According to r2SCAN meta-GGA, SrV2As2 in I4/mmm has a wavelength (dip in reflectance) of 550 nm and a reflectance (dip in reflectance) of 31 %.